* lead terbium nickel iodide (Pb8Tb18NiI18) (P-3m1, #164): r2SCAN+rVV10 (remark: 4f moments left out) total spin moment per formula unit 2.32 μB
* Ac4Pt3Te (Amm2): r2SCAN magnetic moment 0.00 μB/formula unit
* lead titanium ruthenium oxide (Pb4TiRuO8) (Cmmm, #65): PBEsol (remark: another spin order may be lower) magnetic moment per formula unit 2.00 μB
* bismuth indium telluride (BiInTe3) (P21/m, #11): r2SCAN+rVV10 total spin moment per formula unit 0.00 μB
* BaAu2Bi4 (P42/mnm): r2SCAN+rVV10 magnetic moment 0.00 μB/formula unit
* PbTa2PS2 (P-6m2, #187): r2SCAN magnetic moment 0.00 μB/formula unit
* GdScO2 (R-3m): PBEsol (remark: other calculations of this phase find no net moment) magnetic moment per formula unit 6.96 μB
* Ti5MoN6 (P-62m): optB88-vdW (remark: another spin order may be lower) magnetic moment per formula unit 2.37 μB